First-principles data

r2SCAN predicts that GeHfO8Si2 [Cmmm, No. 65] has a lowest q = 0 optical phonon frequency ν_opt (minus sign if imaginary) of 97.87 1/cm, a coefficient of linear expansion at room temperature averaged over the three principal axes of 4.107 ppm/K, a mode-averaged Grüneisen parameter at room temperature of 1.129, a Cp at room temperature of 198.7 J/(mol K) and an entropy at 298.15 K of 157.2 J/(mol K).
r2SCAN predicts that AlMg6O8 [Fm-3m, No. 225] has an energy above the convex hull of 111 meV per atom, a cohesive energy of 5.27 eV per atom, a Fermi-level density of states of 0.39 per eV per atom, a bare Sommerfeld coefficient of 13.8 mJ/(mol K²) and a calculated density of 3.43 g/cm³.